Simulation summary

orthorhombic indium vanadate; DFT-r2SCAN; orientation-averaged linear CTE (100 K) 1.3 ×10⁻⁶ K⁻¹; orientation-averaged linear CTE (200 K) 3.5 ×10⁻⁶ K⁻¹; orientation-averaged linear CTE (300 K) 4.8 ×10⁻⁶ K⁻¹; orientation-averaged linear CTE (400 K) 5.5 ×10⁻⁶ K⁻¹; orientation-averaged linear CTE (500 K) 5.9 ×10⁻⁶ K⁻¹; orientation-averaged linear CTE (700 K) 6.3 ×10⁻⁶ K⁻¹
FeCo3 (P4/mmm, No. 123); DFT-r2SCAN; orientation-averaged linear CTE (1000 K) 9.2 ×10⁻⁶ K⁻¹; orientation-averaged linear CTE (1300 K) 9.2 ×10⁻⁶ K⁻¹